Calculated properties

According to r²SCAN, Ho2Al in Pnma has a Ho–Al nearest-neighbor distance of 3.03 Å.

According to r²SCAN, La₃N₂Se in P-3m1 has a La–N nearest-neighbor distance of 2.58 Å and a La–Se nearest-neighbor distance of 3.07 Å.

According to r²SCAN, ScZrFeSi2 in C2/m has a Fe–Si nearest-neighbor distance of 2.29 Å, a Zr–Si nearest-neighbor distance of 2.73 Å and a Sc–Si nearest-neighbor distance of 2.76 Å.

At the r²SCAN level, Sn₄Pd₂Ce in Cmcm shows a Pd–Sn nearest-neighbor distance of 2.72 Å and a Ce–Sn nearest-neighbor distance of 3.40 Å.

According to r²SCAN, UCuGe in P-6m2 has a Cu–Ge nearest-neighbor distance of 2.41 Å and a U–Ge nearest-neighbor distance of 3.12 Å.

At the r2SCAN+rVV10 level, C10H22Cl2CuN2 in C2 shows a H–C nearest-neighbor distance of 1.09 Å, a N–C nearest-neighbor distance of 1.47 Å, a N–Cu nearest-neighbor distance of 2.06 Å and a Cu–Cl nearest-neighbor distance of 2.26 Å.

At the r²SCAN level, Mn₂Sc₂Ge₂C in I4/mmm shows a Mn–C nearest-neighbor distance of 1.99 Å, a Sc–C nearest-neighbor distance of 2.28 Å and a Mn–Ge nearest-neighbor distance of 2.72 Å.

At the r²SCAN level, SnNi₆As in P4/mmm shows a Ni–As nearest-neighbor distance of 2.49 Å, a dNN(Ni–Ni) of 2.49 Å and a Ni–Sn nearest-neighbor distance of 2.56 Å.

At the r2SCAN+rVV10 level, CdCaCs₂Br₆ in P-3m1 shows a Cd–Br nearest-neighbor distance of 2.78 Å, a Ca–Br nearest-neighbor distance of 2.85 Å and a Cs–Br nearest-neighbor distance of 3.84 Å.

According to r²SCAN, NiZr in Pnma has a dNN(Ni–Ni) of 2.57 Å and a Zr–Ni nearest-neighbor distance of 2.67 Å.

At the r²SCAN level, Ag₂K₂GeS₄ in Fddd shows a Ge–S nearest-neighbor distance of 2.23 Å, an Ag–S nearest-neighbor distance of 2.41 Å and a K–S nearest-neighbor distance of 3.24 Å.

At the r²SCAN level, orthorhombic gersdorffite (NiAsS) shows an As–S nearest-neighbor distance of 2.28 Å and a Ni–S nearest-neighbor distance of 2.34 Å.